Simulation summary

La2IrRhB2N2 (space group P-4m2)
functional: r²SCAN
unit cell volume (Z = 1): 113.1 Å³
volume per atom: 14.14 Å³

CdZnInSbTe2 (space group Pmn21)
functional: r2SCAN+rVV10
unit cell volume: 388.7 Å³
number of atoms in the cell: 12

Ru₂LiNaS₆ (space group C2, no. 5)
functional: r²SCAN
unit cell volume: 371.8 Å³
number of formula units Z: 2

Hg₃La₂Ba (space group P4/mmm, no. 123)
functional: HSE06
unit cell volume: 192.1 Å³
number of atoms in the cell: 6
volume per atom: 32.02 Å³

MgZrRuRh (space group P-42m)
functional: r²SCAN
unit cell volume (16 atoms): 257.2 Å³

MnK₂S₂ (space group Ibam, no. 72)
functional: MACE-MPA-0 (machine-learned potential)
remark: not the ground state
unit cell volume: 562.7 Å³
number of atoms in the cell: 20

GeS (space group P6₃mc, no. 186)
functional: rev-vdW-DF2
unit cell volume (Z = 2): 100.9 Å³

Cu2AuIn (space group P4/mmm)
functional: PBEsol
unit cell volume (4 atoms): 60.15 Å³
volume per atom: 15.04 Å³